DFT results

r2SCAN+rVV10 run on C6H18N4O4 (space group P21/c) finished: bulk modulus = 17 GPa
r2SCAN meta-GGA run on MAX-phase chromium aluminum carbide, Si replacing Cr, substituted fraction x = 1/16 (remark: doubtful) finished: density of electronic states g(E) within roughly 0.4 eV on either side of the Fermi level = 0.532 states/eV per atom, spin polarization near the Fermi level = 17.63 %, total spin magnetic moment of the cell = 14.53 μB, largest local magnetic moment (spin contribution) = 1.548 μB
HSE06 with spin–orbit coupling run on KTaB2O6 (space group Pmn21), electrons finished: largest ratio of power factor to scattering time at 300 K with a thermopower of at least 100 μV/K in magnitude = 7.2 ×10¹⁰ W/(m K² s)
PET-OMAD-S (machine-learned potential) run on ZrSi₂C₃ (space group Imm2), +3% axial strain along [010] at fixed cross-section (remark: without LO-TO splitting) finished: top zone-centre optical mode = 738 cm-1
r2SCAN meta-GGA run on Al₃Cr₂Nb₄C₃ (space group C2/c) finished: ΔHf = -0.41 eV/atom
rVV10 run on Mo₃TiS₂Se₆ (space group P3m1), -3% (0001) biaxial strain finished: density of electronic states g(E) within roughly 0.4 eV on either side of the Fermi level = 0.224 states/eV per atom, strain energy Es = 23.89 meV per atom, average in-plane stress (tensile positive) = -6.189 GPa
SevenNet-l3i5 (machine-learned potential) run on VKSe₂O₈ (space group C2/m) (remark: without LO-TO splitting) finished: top zone-centre optical mode = 906 cm-1
r2SCAN meta-GGA run on Na2CdSnCl6 (space group R3) finished: shear modulus (VRH average) = 9.90 GPa, Hill-averaged Young's modulus = 26.74 GPa, C11 = 41.84 GPa, C12 = 23.46 GPa, C13 = 24.44 GPa